DFT results

r2SCAN meta-GGA predicts that Cs2Al2O(PO4)2 in P-1, #2 has an αe of 3.80, an electron polaron stabilization energy of 146 meV, an effective mass of the electron polaron of 1.1 m_0, a hole–LO-phonon Fröhlich coupling αh of 16.8 and a mean longitudinal optical phonon energy of 36 meV.

HSE06 hybrid DFT predicts that a H(i) center in LaBi3Te6 in P2_1/m, #11 has a transition level (+/−) above Ev of 0.77 eV and a transition level (+/−) below Ec of 0.36 eV.

DD-RSH-CAM gives interstitial S in HfS2 in R-3m a transition level (2+/0) above Ev of 0.66 eV, a transition level (2+/0) below Ec of 1.39 eV, a transition level (0/2−) above Ev of 1.96 eV and a transition level (0/2−) below Ec of 0.10 eV.

Boltzmann equation in PET-OMat, on a structure that the potential relaxed and DFT didn't gives vanadium difluoride (VF2) in Pnma, #62 (temperature: 300) (remark: without scattering by spins) a κL along b at 300 K (BTE, MLIP) of 7.38 W/(m·K) and a phonon thermal conductivity along the c axis at 300 K from the BTE with an ML potential of 26.32 W/(m·K).